Computed values

We ran DFT (r2SCAN) on La₂Pd₉Ga (space group No. 65) and found that its formation energy is -0.72 eV per atom.
When ScInTe2 (space group P-3m1) is calculated with WC, the formation energy is -0.85 eV per atom.
We ran hybrid DFT (HSE06) on A15 V₃Pd and found that its formation energy is -0.17 eV per atom.
When Ti₂NbSb (space group No. 40) is calculated with LAK (remark: doubtful: it includes the strain energy of another functional's geometry), the formation energy is -0.34 eV per atom.
When calcite-type MgCO₃ is calculated with DFT (PBE), the formation energy is -2.03 eV per atom. Measurements on it find a formation enthalpy of -1096 kJ/mol (trigonal).
We ran DFT (r2SCAN) on InAlPSb (space group No. 11) and found that its formation energy is -0.15 eV per atom.
We ran DFT (r2SCAN) on Sc7HfIr16Al8 (space group Fm-3m) and found that its formation energy is -1.08 eV per atom.
We ran revPBE+D3 on Nd4InSbS9 (space group P43212) and found that its formation energy is -1.65 eV per atom.
We ran PET-MAD-S 1.6 (machine-learned potential) on Sc₃YGaN₅ (space group No. 44) and found that its formation energy is -1.71 eV per atom.
When SnPb4CGe4 (space group I-4m2) is calculated with SevenNet-l3i5 (machine-learned potential), the formation energy is 0.48 eV per atom.
We ran DFT (LDA) on ZrV2O7 (space group Pa-3) (remark: doubtful: it includes the strain energy of another functional's geometry) and found that its formation energy is -2.98 eV per atom.
We ran DFT (r2SCAN) on MgMnAu₆ (space group No. 12) and found that its formation energy is -0.31 eV per atom.
We ran DFT (r2SCAN) on YPt₂CuSi₂ (space group No. 164) and found that its formation energy is -0.89 eV per atom.
When Sc4PtAl (space group F-43m) is calculated with DFT (r2SCAN), the formation energy is -0.70 eV per atom.
When Hf₂W₃Pt (space group No. 166) is calculated with DFT (r2SCAN), the formation energy is -0.28 eV per atom.
When CoNi₃Cu₄ (space group No. 160) is calculated with MACE-MPA-0 (machine-learned potential), the formation energy is 0.04 eV per atom.
When Zr₃Hf₂TiGe₂P (space group No. 38) is calculated with DFT (PBEsol), the formation energy is -0.95 eV per atom.
When Ti4CuAl3 (space group P4/mmm) is calculated with TM (remark: doubtful: it includes the strain energy of another functional's geometry), the formation energy is -0.34 eV per atom.
We ran DFT (r2SCAN) on Lu3Y5O12 (space group P1) and found that its formation energy is -3.87 eV per atom.
When Sc₃PdGa₂ (space group No. 123) is calculated with hybrid DFT (HSE06) (remark: doubtful: it includes the strain energy of another functional's geometry), the formation energy is -0.80 eV per atom.
When Y₂NiIn (space group No. 123) is calculated with rMS-RPBEl, the formation energy is -0.46 eV per atom.
When B1 SrS is calculated with r2SCAN+rVV10, the formation energy is -2.49 eV per atom. In the lab, it shows a formation enthalpy of -452.3 kJ/mol (298 K).
We ran r2SCAN+rVV10 on Zr₂TeSe₂ (space group No. 71) and found that its formation energy is -1.34 eV per atom.
We ran r2SCAN0 on δ-AuSn and found that its formation energy is -0.07 eV per atom. Experiment gives AuSn (P63/mmc) a formation enthalpy of -30.45 kJ/mol (Δ, 273 K).
When AgAlSe₂ (space group No. 115) is calculated with rSCAN (remark: doubtful: it includes the strain energy of another functional's geometry), the formation energy is -0.71 eV per atom.
When Mg₂CuSn (space group No. 216) is calculated with r2SCAN+rVV10, the formation energy is 0.09 eV per atom.
When In2Ga2As3Sb (space group Cmm2) is calculated with hybrid DFT (HSE06), the formation energy is -0.33 eV per atom.
We ran r2SCAN+D3(BJ) on VMo3Se7Te (space group P3m1) and found that its formation energy is -0.72 eV per atom.
We ran DFT (r2SCAN) on La₈GaAl₇O₂₄ (space group No. 221) and found that its formation energy is -3.53 eV per atom.
We ran r2SCAN+rVV10 on ZnCr₂ZrSe₆ (space group No. 141) and found that its formation energy is -1.03 eV per atom.
When LiIO₄ (space group No. 14) is calculated with DFT (r2SCAN), the formation energy is -0.69 eV per atom.
When Ta₂GaSe₂ (space group No. 166) is calculated with r2SCAN-L (remark: doubtful: it includes the strain energy of another functional's geometry), the formation energy is -0.42 eV per atom.